Simulation summary

Ba2In3Ge [#8]
functional: r2SCAN
In–Ge nearest-neighbor distance: 2.87 Å
NN In–In separation: 2.90 Å
Ba–In nearest-neighbor distance: 3.48 Å
Ba–Ge nearest-neighbor distance: 3.49 Å